First-principles data

r2SCAN predicts that SrMg2F6 (space group P-31m) has an electron effective mass of 0.55 m_e.
r2SCAN+rVV10 gives Zn2GeTe4 (space group I-42m) an electron effective mass of 0.48 m_e.
HSE06 gives K2YBiSe3S (space group Pm) an electron effective mass of 0.34 m_e.
LDA gives GaAlTe3 (space group Cmc21) an electron effective mass of 0.25 m_e.
r2SCAN predicts that Cd6ZnS2Se5 (space group R3m) (-3.6% biaxial strain in the (0001) plane, other dimensions held) has an electron effective mass of 0.12 m_e.
r2SCAN+rVV10 predicts that CeSCl (space group P21/c) has an electron effective mass of 18.00 m_e.
r2SCAN+U gives CrTiTaO6 (space group P42nm) an electron effective mass of 1.70 m_e.
PBEsol predicts that BiAs3Se6 (space group P21/m) has an electron effective mass of 0.14 m_e.
r2SCAN predicts that PbCd3(CO3)4 (space group R32) has an electron effective mass of 3.60 m_e.
HSE06+SOC gives cubic indium mononitride an electron effective mass of 0.06 m_e. Measurements on it find an electron mass of 0.04 m_e (zincblende).
HSE06 gives CdZrSi2O7 (space group C2) (-3% uniaxial strain along [100]) an electron effective mass of 0.55 m_e.
r2SCAN gives Pr2Ta2O7Cl2 (space group C2/m) an electron effective mass of 3.20 m_e.
r2SCAN gives Lu2Ti2O7 (space group P21) an electron effective mass of 5.50 m_e.
mBJ gives chalcopyrite CdSiAs2 (space group I-42d) an electron effective mass of 0.11 m_e.
LDA predicts that Cd6Te3S2Se (space group Cm) has an electron effective mass of 0.05 m_e.
r2SCAN+rVV10 predicts that CsK3Ag2P2 (space group Pm) has an electron effective mass of 0.39 m_e.
OFR2 gives LuGaB2O6 (space group R-3) an electron effective mass of 0.55 m_e.
TASK predicts that Mg2Zn2S3Te (space group R3m) has an electron effective mass of 0.27 m_e.
r2SCAN+D3(BJ) predicts that CH4As2Te (space group P21/c) has an electron effective mass of 1.03 m_e.
r2SCAN+D4 gives C5H5FBrN (space group P21/m) (at 1.5 GPa) (remark: doubtful) an electron effective mass of 1.93 m_e.
r2SCAN predicts that MgCd2HgSTe3 (space group Pm) has an electron effective mass of 0.08 m_e.
r2SCAN+rVV10 predicts that AgMg2AlTe4 (space group I-42m) has an electron effective mass of 0.19 m_e.
r2SCAN+U gives AgUF6 (space group P42/mcm) an electron effective mass of 23.00 m_e.
r2SCAN gives SrSiF6 (strontium silicofluoride) (space group R-3) an electron effective mass of 0.54 m_e.
PBEsol predicts that Hf2SnSiO8 (space group I-4m2) has an electron effective mass of 0.54 m_e.
PBEsol predicts that Mg5Se2STe2 (space group Cm) has an electron effective mass of 0.19 m_e.
PBEsol predicts that Y2O3 (yttrium sesquioxide) (space group C2/m) has an electron effective mass of 0.78 m_e.
r2SCAN+rVV10 gives RbPrSeS (space group R3m) an electron effective mass of 0.55 m_e.
r2SCAN predicts that KCu5V3O13 (space group P-1) has an electron effective mass of 5.30 m_e.
r2SCAN gives Ag2ZrF6 (space group C2/c) an electron effective mass of 0.60 m_e.
r2SCAN+rVV10 predicts that K3NaSn3Se8 (space group P4/nbm) has an electron effective mass of 0.48 m_e.
HSE06 with spin-orbit coupling where it matters, over all directions gives BaSiN2 (space group Cmce) an electron effective mass of 0.95 m_e.